Calculated properties

vanadium(II) sulfide (P-6m2, no. 187) by r²SCAN-L => unit-cell volume 26.53 Å³, number of atoms in the cell 2